Task: estimate the r2SCAN+rVV10 result for Sn9Si16O30S20 in C2, No. 5.
Answer: volume of the conventional unit cell (150 atoms) 2730 Å³